{"compound": "Ti5Cu8Zn3", "space_group": "Pm-3m", "method": "r²SCAN", "volume of the conventional unit cell [Å³]": 215.7, "number of atoms in the cell": 16}
{"compound": "ferroelectric lithium tantalate", "space_group": "R3c", "method": "SevenNet-l3i5+D3(BJ) (machine-learned potential)", "cell volume (hexagonal axes) [Å³]": 318.8, "number of formula units Z": 6}
{"compound": "Pb5SSe2Te2", "space_group": "C2/m", "method": "GGA-PBEsol", "remark": "doubtful: it relaxed to a cell whose proportions differ from the given one's by over 8%", "conventional cell volume [Å³]": 594.3, "number of formula units Z": 2}
{"compound": "Ba2Pt2Zn", "space_group": "R-3m", "method": "SevenNet-0 (machine-learned potential)", "unit cell volume (hexagonal axes) [Å³]": 547.4, "number of atoms in the cell": 15}
{"compound": "Zr2PI2", "space_group": "P-3m1", "method": "r²SCAN+D4", "unit cell volume [Å³]": 135.1, "number of formula units Z": 1, "volume per atom [Å³]": 27.01}
{"compound": "FePt3", "space_group": "P4/mmm", "method": "SevenNet-l3i5 (machine-learned potential)", "unit-cell volume (4 atoms) [Å³]": 59.17, "volume per atom [Å³]": 14.79}
{"compound": "Mg9W12(OH)2S24I4Cl12", "space_group": "P3", "method": "r²SCAN", "unit cell volume [Å³]": 1514, "number of atoms in the cell": 65}
{"compound": "LiBaBr3", "space_group": "R-3c", "method": "r²SCAN+rVV10", "volume of the conventional unit cell (hexagonal axes) [Å³]": 837.6, "number of formula units Z": 6, "volume per atom [Å³]": 27.92}
{"compound": "Tl2ZnBr4", "space_group": "Pnma", "method": "r²SCAN+rVV10", "unit cell volume [Å³]": 900.2, "number of atoms in the cell": 28}
{"compound": "LiO2Cl", "space_group": "P42/ncm", "method": "PBEsol+D3", "remark": "doubtful: it relaxed to a cell whose proportions differ from the given one's by over 8%", "volume of the unit cell (Z = 4) [Å³]": 211.0}
{"compound": "BiNi2AlO6", "space_group": "P4/nmm", "method": "r²SCAN+U+rVV10", "volume of the unit cell [Å³]": 213.0, "number of atoms in the cell": 20}
{"compound": "ZnCdS2", "space_group": "I-42d", "method": "r²SCAN", "unit cell volume [Å³]": 356.2, "number of formula units Z": 4}
{"compound": "BaCoIn3", "space_group": "Pm-3m", "method": "r²SCAN", "volume of the unit cell (5 atoms) [Å³]": 129.2, "volume per atom [Å³]": 25.84}
{"compound": "Ru2CoAgAl6", "space_group": "Amm2", "method": "r²SCAN+rVV10", "unit cell volume [Å³]": 273.4, "number of formula units Z": 2}
{"compound": "ScZnGaAl", "space_group": "Pmmm", "method": "r²SCAN", "unit cell volume (Z = 1) [Å³]": 66.26}
{"compound": "Sn3As4", "space_group": "P-43m", "method": "PBEsol+D3", "unit-cell volume [Å³]": 184.9, "number of formula units Z": 1, "volume per atom [Å³]": 26.41}